First-principles data

With r²SCAN, we obtain for RhThH6 (P-6) a density ρ of 8.44 g/cm3, a cohesive energy (E_coh) of 3.48 eV atom⁻¹ and a DOS at EF of 0.165 per eV per atom.